Calculated properties

* Mg3NiSb (Pnma): r2SCAN+rVV10 unit cell volume 400.4 Å³, number of atoms in the cell 20, volume per atom 20.02 Å³
* Ti3Ag2 (I4/mmm): PET-OMat-S (machine-learned potential) volume of the unit cell (10 atoms) 172.2 Å³
* PaF5 (Cmc21): r2SCAN meta-GGA cell volume (Z = 4) 411.6 Å³, volume per atom 17.15 Å³
* GaSb2S4Cl (P21/m): r2SCAN+rVV10 unit cell volume 408.2 Å³, number of formula units Z 2
* BePbSb2 (I-42d): PET-OMAD-S (machine-learned potential) conventional cell volume 457.1 Å³, number of formula units Z 4
* La2PdPt (Amm2): r2SCAN meta-GGA cell volume 203.4 Å³, number of formula units Z 2
* In2NP (P3m1): DFT (PBE) volume of the conventional unit cell (4 atoms) 83.94 Å³, volume per atom 20.99 Å³
* Ca3S5O (Imm2): DFT (PBEsol) conventional cell volume (Z = 2) 389.3 Å³